Simulation summary

compound & symmetry & case & theory & result \\
\hline
monoclinic Pt$_{2}$SnGeSe$_{2}$ & P2$_{1}$ & -1.5% biaxial strain parallel to (001) & DFT-HSE06 & computed E$_{g}$^dir 1.267 eV; strain energy 8.048 meV atom⁻¹; mean in-plane stress σ$_{∥}$ (positive = tensile) -4.483 GPa \\
rhombohedral Cs$_{2}$K$_{2}$ZnP$_{2}$ & R-3m & -0.75% biaxial strain parallel to (11-20) & WC & computed E$_{g}$^dir 1.388 eV \\
rhombohedral ordered MgS$_{0.5}$Te$_{0.5}$ & R3m & under +1.5% shear between [1-100] and [0001] & DFT-r2SCAN & computed E$_{g}$^dir 2.073 eV \\
Tl3TeBr & C2/m & +3% biaxial strain in the (100) plane, other dimensions held & WC & computed E$_{g}$^dir 0.614 eV \\